DFT results

Q: What does r²SCAN give for Cu2GaTe2S (space group Cc, monoclinic)?
A: The unit-cell volume (24 atoms) is 561.4 Å³.

Q: What does HSE06 give for Cd3Zn2Te3Se2 (space group Cm, monoclinic)?
A: The unit-cell volume is 600.5 Å³ and the number of formula units Z is 2.

Task: estimate the AM05 result for the tantalum nitride TaN (space group P-62m, hexagonal).
Answer: unit-cell volume (Z = 3) 67.13 Å³

Task: estimate the PBEsol result for NaHS (space group P21/m, monoclinic).
Answer: unit-cell volume (Z = 2) 98.98 Å³

Task: estimate the r²SCAN result for the Re-Ir compound ReIr3 (space group P63/mmc, hexagonal).
Answer: unit-cell volume (Z = 2) 113.9 Å³ and volume per atom 14.24 Å³

Q: What does PBEsol give for PbSi5C6 (space group P31m, trigonal)?
A: The unit-cell volume is 136.3 Å³ and the number of formula units Z is 1.

Q: What does PET-OMat-S (machine-learned potential) give for Sn2Ge5Pb (space group P3m1, trigonal)?
A: The unit-cell volume (Z = 1) is 234.5 Å³.

Q: What does PBEsol give for breithauptite (NiSb) (space group P63/mmc, hexagonal)?
A: The unit-cell volume (4 atoms) is 67.32 Å³.